formula; space group; system; theory; remark; result
hexagonal TaS2 (0001)/cubic ScF3 (100) stack, fit 2; -; -; r²SCAN+rVV10; -; "shortest interatomic distance across the interface 2.88 Å; interface dipole (ID) -0.0203 eV"
KLi2Np3S8; R3m; -; r²SCAN+rVV10; -; saturation magnetization 0.27 T
BiO7Y3; P-1; Bi_{Y}, on the 2i (0.46, 0.99, 0.25) site; r²SCAN with HSE06 band edges; further charges may be stable; emission FWHM at 300 K for hole capture in charge state +1 0.59 eV
Cu2HgSeSnTe3; Cm; free holes; r²SCAN with spin–orbit coupling; The undoped crystal's own electrons and holes change the coefficient by 10 μV/K or more up to 10²⁰ per cm³ at 300 K, up to 10²⁰ at 600 K and up to 10²⁰ at 900 K, and the second set's often at heavier doping and lower temperature too. Those values, of which some even have their sign reversed, hang on the overlap, and on giving electrons and holes the same relaxation time. r2SCAN can close a real gap. HSE06 gives these bands a gap of 0.15 eV; "Seebeck coefficient at 300 K and a carrier concentration of 1e+18 cm⁻³ 8 uV/K; Seebeck coefficient at 300 K and a carrier concentration of 1e+19 cm⁻³ 12 uV/K; Seebeck coefficient at 300 K and a carrier concentration of 1e+20 cm⁻³ 38 uV/K; Seebeck coefficient at 300 K and a carrier concentration of 1e+21 cm⁻³ 40 uV/K"
Ba3La3Te8Y; R-3m; -; r²SCAN+rVV10; -; formation energy per atom -1.90 eV/atom
O3SeY3; R-3; -; DFT-r2SCAN; -; ΔE(VB1–VB2) 2.73 eV
Al4RaS7; Pmn2_1; at a temperature of 300 K; DFT-r2SCAN; -; "wavenumber below which modes carry 50% of the heat in a polycrystal with 100 nm grains 115 cm^-1; wavenumber below which modes carry 90% of the heat in a polycrystal with 100 nm grains 348 cm^-1"
C3HO6Tb; Pnma; -; r²SCAN+rVV10 and r²SCAN; -; "strongest IR peak position 1650 cm^-1; intensity of the strongest infrared line 2041 km/mol; total infrared intensity 6730 km/mol; maximum polar-mode LO frequency ωLO 3145 cm^-1"
CuHfIr2; P4/mmm; -; DFT-r2SCAN; -; "NN Hf–Ir separation 2.73 Å; NN Ir–Cu separation 2.73 Å"
Cs2AgBiBr6; Fm-3m; -; DFT-HSE06; -; "electronic dielectric constant 4.36; refr. index 2.09; double refraction 0.000; reflectance in the transparent region below the gap 0.124; optical polarizability 44.7 Å³ per formula unit"
MoN4Sc3; P2/c; -; DFT-r2SCAN; -; "E_above_hull 0.0 meV per atom; E_coh 6.39 eV/atom; mass density 5.46 g/cm³"
HgKLiTe2; I-4m2; -; r²SCAN+rVV10; -; average electron effective mass 0.15 m_0
As2BiLa4Te; P2/m; -; PET-MAD-S 1.6 (machine-learned potential); -; formation energy per atom -1.74 eV/atom
Mg4Se3Te; R3m; Se_{Te}; DD-RSH-CAM; -; "charge-state transition level (0/+1) referenced to the VBM 0.06 eV; charge-state transition level (0/+1) under the CBM 3.17 eV"
C14 Fe2Mo(10-11); -; top layer 2 Fe, then Fe; DFT-r2SCAN; -; work function Φ 4.18 eV
CoRh2; P-3m1; -; DFT-r2SCAN; -; "ωp 5.96 eV; square root of the mean-square Fermi velocity 4.10 ×10⁵ m/s; ρ0 × λ 6.53 ×10⁻¹⁶ Ω m²; ωp,min 3.12 eV; Drude plasma energy (maximum over directions) 6.95 eV; electrical resistivity times electron mean free path (ρ·λ) for transport along the best axis 4.94 ×10⁻¹⁶ Ω m²"